{"formula": "GaAlB2P4", "sg": "Cm", "xc": "HSE06", "calculated smallest direct gap [eV]": 1.714}
{"formula": "SbN", "sg": "C2/m", "xc": "LDA", "calculated smallest direct gap [eV]": 1.501}